Simulation summary

CGeSi3 (space group R3m) by PBEsol -> unit cell volume (hexagonal axes, 30 atoms) 487.5 Å³, volume per atom 16.25 Å³